First-principles data

## Cu2CdGeTe2Se2 in C2
r²SCAN+rVV10 shifted to the HSE06 gap results
theoretical optical absorption onset relative to Eg: 0.07 eV
direct-transition absorption onset at α = 10 × 10⁴ cm⁻¹: 1.66 eV
α at 589 nm (direct transitions only): 32 per μm
ideal solar cell efficiency for a 0.5 μm thick absorber with direct absorption only: 24.5 %

## calcium cadmium arsenide (Ca2CdAs2) in Cmc21
r²SCAN+rVV10 shifted to the HSE06 gap results
theoretical optical absorption onset relative to Eg: 0.14 eV
direct-transition absorption onset at α = 10 × 10⁴ cm⁻¹: 2.36 eV
α at 589 nm (direct transitions only): 4.2 per μm
ideal solar cell efficiency for a 0.5 μm thick absorber with direct absorption only: 25.4 %

## thallium bismuth copper chloride (TlBiCuCl6) in C2
r²SCAN+rVV10 shifted to the HSE06 gap results
theoretical optical absorption onset relative to Eg: 0.04 eV
direct-transition absorption onset at α = 10 × 10⁴ cm⁻¹: 2.24 eV
α at 589 nm (direct transitions only): 0.00 per μm
ideal solar cell efficiency for a 0.5 μm thick absorber with direct absorption only: 17.3 %

## BaSrLaWO6 in P-1
r²SCAN+U shifted to the HSE06 gap results
theoretical optical absorption onset relative to Eg: 0.48 eV
direct-transition absorption onset at α = 10 × 10⁴ cm⁻¹: 1.72 eV
α at 589 nm (direct transitions only): 0.61 per μm
ideal solar cell efficiency for a 0.5 μm thick absorber with direct absorption only: 12.8 %

## RbAgSe in P63/mmc
r²SCAN+rVV10 shifted to the HSE06 gap results
theoretical optical absorption onset relative to Eg: 0.01 eV
direct-transition absorption onset at α = 10 × 10⁴ cm⁻¹: 2.25 eV
α at 589 nm (direct transitions only): 8.5 per μm
ideal solar cell efficiency for a 0.5 μm thick absorber with direct absorption only: 32.7 %

## NbIrS4 in Pmn21
r²SCAN+rVV10 shifted to the HSE06 gap results
theoretical optical absorption onset relative to Eg: 0.07 eV
direct-transition absorption onset at α = 10 × 10⁴ cm⁻¹: 1.33 eV
α at 589 nm (direct transitions only): 6.8 per μm
ideal solar cell efficiency for a 0.5 μm thick absorber with direct absorption only: 27.4 %

## strontium indium ruthenium oxide (Sr2InRuO6) in P21/c
r²SCAN shifted to the HSE06 gap results
theoretical optical absorption onset relative to Eg: 0.27 eV
direct-transition absorption onset at α = 10 × 10⁴ cm⁻¹: 3.08 eV
α at 589 nm (direct transitions only): 0.00 per μm
ideal solar cell efficiency for a 0.5 μm thick absorber with direct absorption only: 5.7 %

## Na4EuSi2Se6 in C2
r²SCAN+rVV10 shifted to the HSE06 gap results
theoretical optical absorption onset relative to Eg: 0.07 eV
direct-transition absorption onset at α = 10 × 10⁴ cm⁻¹: 5.53 eV
α at 589 nm (direct transitions only): 0.00 per μm
ideal solar cell efficiency for a 0.5 μm thick absorber with direct absorption only: 9.0 %

## CdGa2Te2Se2 in C2
r²SCAN+rVV10 shifted to the HSE06 gap results
theoretical optical absorption onset relative to Eg: 0.20 eV
direct-transition absorption onset at α = 10 × 10⁴ cm⁻¹: 2.88 eV
α at 589 nm (direct transitions only): 0.74 per μm
ideal solar cell efficiency for a 0.5 μm thick absorber with direct absorption only: 18.8 %

## potassium indium ruthenium oxide (K2In2RuO6) in C2/m
r²SCAN shifted to the HSE06 gap results
theoretical optical absorption onset relative to Eg: 0.03 eV
direct-transition absorption onset at α = 10 × 10⁴ cm⁻¹: 1.94 eV
ideal solar cell efficiency for a 0.5 μm thick absorber with direct absorption only: 19.8 %

## magnesium zinc telluride (MgZnTe2) in P3m1
r²SCAN shifted to the HSE06 gap+SOC results
theoretical optical absorption onset relative to Eg: 0.11 eV
direct-transition absorption onset at α = 10 × 10⁴ cm⁻¹: 3.45 eV
α at 589 nm (direct transitions only): 0.79 per μm
ideal solar cell efficiency for a 0.5 μm thick absorber with direct absorption only: 18.4 %

## lithium chromium titanium sulfide (Li2Cr2TiS6) in C2/m
r²SCAN shifted to the HSE06 gap results
theoretical optical absorption onset relative to Eg: 0.15 eV
direct-transition absorption onset at α = 10 × 10⁴ cm⁻¹: 1.98 eV
ideal solar cell efficiency for a 0.5 μm thick absorber with direct absorption only: 23.7 %

## silver zinc fluoride (Ag6ZnF8) in R-3
r²SCAN shifted to the HSE06 gap results
theoretical optical absorption onset relative to Eg: 0.40 eV
direct-transition absorption onset at α = 10 × 10⁴ cm⁻¹: 4.21 eV
α at 589 nm (direct transitions only): 0.00 per μm
ideal solar cell efficiency for a 0.5 μm thick absorber with direct absorption only: 9.1 %

## NaNdFeWO6 in P21
r²SCAN+U shifted to the HSE06 gap results
remark: 4f levels left out
theoretical optical absorption onset relative to Eg: 0.07 eV
direct-transition absorption onset at α = 10 × 10⁴ cm⁻¹: 2.88 eV
α at 589 nm (direct transitions only): 0.00 per μm
ideal solar cell efficiency for a 0.5 μm thick absorber with direct absorption only: 10.4 %

## Na2CS3 in C2/c
r²SCAN shifted to the HSE06 gap results
theoretical optical absorption onset relative to Eg: 0.61 eV
direct-transition absorption onset at α = 10 × 10⁴ cm⁻¹: 3.39 eV
α at 589 nm (direct transitions only): 0.00 per μm
ideal solar cell efficiency for a 0.5 μm thick absorber with direct absorption only: 5.4 %

## Rb2HgSe2 in Ibam
r²SCAN+rVV10 shifted to the HSE06 gap results
theoretical optical absorption onset relative to Eg: 0.03 eV
direct-transition absorption onset at α = 10 × 10⁴ cm⁻¹: 2.95 eV
α at 589 nm (direct transitions only): 0.00 per μm
ideal solar cell efficiency for a 0.5 μm thick absorber with direct absorption only: 16.8 %

## Ag2SiTeS4 in P1
r²SCAN+rVV10 shifted to the HSE06 gap results
theoretical optical absorption onset relative to Eg: 0.11 eV
direct-transition absorption onset at α = 10 × 10⁴ cm⁻¹: 2.19 eV
α at 589 nm (direct transitions only): 4.9 per μm
ideal solar cell efficiency for a 0.5 μm thick absorber with direct absorption only: 21.1 %

## barium titanium oxide (BaTi8O16) in P-1
r²SCAN+U shifted to the HSE06 gap results
theoretical optical absorption onset relative to Eg: 0.04 eV
direct-transition absorption onset at α = 10 × 10⁴ cm⁻¹: 1.89 eV
α at 589 nm (direct transitions only): 16 per μm
ideal solar cell efficiency for a 0.5 μm thick absorber with direct absorption only: 29.2 %

## BaGeRuO6 in P312
r²SCAN shifted to the HSE06 gap results
theoretical optical absorption onset relative to Eg: 0.01 eV
direct-transition absorption onset at α = 10 × 10⁴ cm⁻¹: 2.39 eV
α at 589 nm (direct transitions only): 4.3 per μm
ideal solar cell efficiency for a 0.5 μm thick absorber with direct absorption only: 28.0 %

## indium chromium sulfide (In3CrS6) in R3
r²SCAN shifted to the HSE06 gap results
theoretical optical absorption onset relative to Eg: 0.17 eV
direct-transition absorption onset at α = 10 × 10⁴ cm⁻¹: 2.80 eV
α at 589 nm (direct transitions only): 0.00 per μm
ideal solar cell efficiency for a 0.5 μm thick absorber with direct absorption only: 12.9 %

## tantalum vanadium iridium germanide (TaVIr2Ge2) in Pm
r²SCAN shifted to the HSE06 gap results
theoretical optical absorption onset relative to Eg: 0.67 eV
direct-transition absorption onset at α = 10 × 10⁴ cm⁻¹: 2.18 eV
α at 589 nm (direct transitions only): 5.3 per μm
ideal solar cell efficiency for a 0.5 μm thick absorber with direct absorption only: 16.1 %

## barium vanadium oxide (BaVO3) in P1
r²SCAN+U shifted to the HSE06 gap results
theoretical optical absorption onset relative to Eg: 0.14 eV
direct-transition absorption onset at α = 10 × 10⁴ cm⁻¹: 1.94 eV
α at 589 nm (direct transitions only): 17 per μm
ideal solar cell efficiency for a 0.5 μm thick absorber with direct absorption only: 25.0 %

## Na2Mn(AsO4)(CO3) in P21/m
r²SCAN+U shifted to the HSE06 gap results
theoretical optical absorption onset relative to Eg: 0.29 eV
direct-transition absorption onset at α = 10 × 10⁴ cm⁻¹: 2.61 eV
α at 589 nm (direct transitions only): 0.00 per μm
ideal solar cell efficiency for a 0.5 μm thick absorber with direct absorption only: 7.7 %

## cesium mercury beryllium fluoride (CsHgBeF6) in C2
r²SCAN shifted to the HSE06 gap results
theoretical optical absorption onset relative to Eg: 0.07 eV
direct-transition absorption onset at α = 10 × 10⁴ cm⁻¹: 2.06 eV
α at 589 nm (direct transitions only): 13 per μm
ideal solar cell efficiency for a 0.5 μm thick absorber with direct absorption only: 10.3 %